Simulation summary

[r²SCAN] half-Heusler TiFeSb: calculated density = 6.94 g/cm³, energy relative to competing phases = 22 meV/atom, energy of cohesion = 4.32 eV atom⁻¹, DOS at E_F = 0.40 per eV per atom
[HSE] BiSb3S6 [P21/m], Ge substituting for Sb (site 1 of 3), 1 in 12: theoretical maximum bandgap in the neighbourhood of the Fermi energy = 1.338 eV, theoretical HOMO-LUMO gap = 0.000 eV
[MACE-MPA-0 (machine-learned potential)] tetragonal Cd1 Mn1 Si1 [P4/nmm, tetragonal]: formation energy per atom = -0.01 eV atom⁻¹
[r²SCAN] tetragonal zinc titanium nitride [I-42d, tetragonal]: DOS effective mass m_d* of the conduction band = 0.74 m_0, effective density of states at the conduction band edge at 300 K = 1.6e+19 cm^-3, ΔE to next CB = 1.29 eV, hole effective mass m_p* = 1.1 m_0, valence-band density-of-states effective mass = 2.7 m_0, valence band effective density of states N_v at 300 K = 1.1e+20 cm^-3
[r²SCAN] monoclinic Ba2 In1 Ir2 [C2/c, monoclinic]: CIE L* = 75, CIE 1976 a* coordinate = 1, yellowness (b*) = 3, C* (CIELAB color) = 3
[EAM (force field)] orthorhombic Cu7 Pt2 [Immm, orthorhombic]: min. optical phonon freq. at Γ (imag. as negative) = 32.37 1/cm
[r2SCAN+rVV10] B1 lead monotelluride: ΔE(VB1–VB2) = 0.87 eV
[GGA-PBEsol] tetragonal Ba1 Cu1 Ge2 Pt1 [I-4m2, tetragonal]: min. optical phonon freq. at Γ (imag. as negative) = -35.35 1/cm
[r²SCAN] cubic Pt1 S1 Sn1 [P213, cubic]: K_0 = 124 GPa
[DFT-LDA] trigonal Be1 Cd1 Pb2 Te4 [P3m1, trigonal]: theoretical lowest direct band-gap energy E_dir = 0.935 eV
[r²SCAN] tetragonal La1 Pd2 Y2 [P4/mbm, tetragonal]: formation energy per atom = -0.66 eV atom⁻¹
[HSE06 with spin–orbit coupling] monoclinic Au1 Sc1 Sr1 Te3 [P21/m, monoclinic]: Seebeck coefficient along the maximum-conductivity direction at zero doping and T = 300 K = 552 μV K⁻¹, Seebeck coefficient along the maximum-conductivity direction at zero doping and T = 600 K = 268 μV K⁻¹, Seebeck coefficient along the maximum-conductivity direction at zero doping and T = 900 K = 166 μV K⁻¹, intrinsic thermopower along the second most conductive direction at 300 K = -506 μV K⁻¹, intrinsic thermopower along the second most conductive direction at 600 K = -333 μV K⁻¹, intrinsic thermopower along the second most conductive direction at 900 K = -263 μV K⁻¹
[r2SCAN+U] tetragonal Al1 Mg30 Ni1 O32 [P4/mmm, tetragonal]: modulus of the aluminum nuclear quadrupole coupling e²Qq/h = 14.6 MHz, highest NQR transition frequency for Al = 4.39 MHz
[r²SCAN] pyrite-type SnO2 [Pa-3], 119Sn Mössbauer spectrum: tin isomer shift referenced to SnO2 or CaSnO3 = 0.11 mm/s, nuclear quadrupole splitting of Sn = -0.89 mm/s, principal component of the electric field gradient at the tin site = 10.7 ×10²¹ V/m², quadrupole asymmetry parameter for tin = 0.00
[r²SCAN] hexagonal Ge3 La2 Ni1 [P6/mmm, hexagonal]: mean atoms-in-molecules (AIM) charge on La = 1.50 e, mean atoms-in-molecules (AIM) charge on Ni = -0.59 e, mean atoms-in-molecules (AIM) charge on Ge = -0.80 e
[r²SCAN] monoclinic Ce1 Li2 Mg1 Se4 [P2/m, monoclinic]: principal component of the electric field gradient at the cerium site = -5.62 ×10²¹ V/m², quadrupole asymmetry parameter for cerium = 0.59, principal component of the electric field gradient at the magnesium site = -0.21 ×10²¹ V/m², quadrupole asymmetry parameter for magnesium = 0.83, modulus of the magnesium nuclear quadrupole coupling e²Qq/h = 1.02 MHz, highest NQR transition frequency for Mg = 0.276 MHz
[r²SCAN] ScMnPd2 [P4/mmm], (100) surface: surface energy σ = 1.40 J m⁻²
[r2SCAN+rVV10 shifted to the HSE06 gap] triclinic C7H13N5 [P-1, triclinic]: refractive index extrapolated to infinite wavelength = 1.65, high-frequency dielectric constant ε_∞ = 2.74, refractive index n (λ = 589 nm) = 1.67, double refraction at long wavelengths = 0.135, birefringence (λ = 589 nm) = 0.143, Abbe number (ν_d) = 58
[r²SCAN] orthorhombic Ga3 Y2 [Immm, orthorhombic]: shear modulus μ = 48 GPa, elastic modulus (E) = 118 GPa
[BEEF-vdW] orthorhombic R-13B1 [Cmc21, orthorhombic]: formation energy per atom = -1.38 eV atom⁻¹
[r2SCAN+D3(BJ)] triclinic C6H5FN2 [P-1, triclinic], at 1.5 GPa: cell volume per atom = 9.1 Å^3/atom
[r²SCAN] Y2In2GaN5 [R-3m], -2.25% biaxial strain in the (10-10) plane, other dimensions held: min. optical phonon freq. at Γ (imag. as negative) = 66.58 1/cm
[DFT-LDA] trigonal Ga2 Ge2 Se5 [P-3m1, trigonal]: formation energy per atom = -0.36 eV atom⁻¹
[GGA-PBEsol] L21-TiNi2Al: min. optical phonon freq. at Γ (imag. as negative) = 116.1 1/cm
[r2SCAN+rVV10] CsPd2Cl5 [Pnma]: shear modulus μ = 5.0 GPa, elastic modulus (E) = 13.8 GPa, negative ratio of transverse to axial strain = 0.37, calculated density = 4.08 g/cm³, B = 17.3 GPa, elastic anisotropy index Aᵁ = 3.9
[r2SCAN with spin–orbit coupling] monoclinic Cu1 In1 Se3 Zr1 [P21/m, monoclinic]: VB spin splitting = 0.00 meV, linear spin-splitting coefficient for holes = 0.00 eV Å, CB spin splitting = 0.00 meV, linear spin-splitting coefficient of the conduction band = 0.00 eV Å
[r2SCAN+rVV10] rhombohedral H6 Hf1 Na2 O6 [R-3, rhombohedral]: principal component of the electric field gradient at the hydrogen site = 4.35 ×10²¹ V/m², quadrupole asymmetry parameter for hydrogen = 0.02, modulus of the hydrogen nuclear quadrupole coupling e²Qq/h = 0.300 MHz, highest NQR transition frequency for H = 0.227 MHz
[r2SCAN+U shifted to the HSE06 gap] orthorhombic As1 Ni1 O5 Zn1 [Pnma, orthorhombic]: theoretical E_onset − E_g = 0.43 eV, direct absorption edge (α = 10 μm⁻¹) = 2.75 eV, absorption coefficient at 589 nm from direct transitions = 0.094 per μm, ideal solar cell efficiency for a 0.5 μm thick absorber with direct absorption only = 13.9 %
[r²SCAN] LaNi2Zn10 [Fmmm]: g(E_F) = 0.41 per eV per atom
[HSE] triclinic Cr1 Na2 Pa2 Se6 [P-1, triclinic]: theoretical E_g^dir = 1.98 eV
[r2SCAN+rVV10] hexagonal ordered Mg0.8Hg0.2O [P63/mmc, hexagonal]: theoretical E_g^dir = 2.51 eV
[DD-r2SCANH] monoclinic Ga2 In3 N8 Sc3 [P2/m, monoclinic], +2.4% biaxial strain in the (010) plane, other dimensions held: theoretical band gap = 2.06 eV